DFT results

When Sr<sub>4</sub>Zr<sub>3</sub>TiO<sub>12</sub> (space group P4/mmm, tetragonal) is calculated with G0W0 from r²SCAN, with spin-orbit coupling where it matters, at 300 K, the G0W0 hole density-of-states effective mass is 7.84 m_0.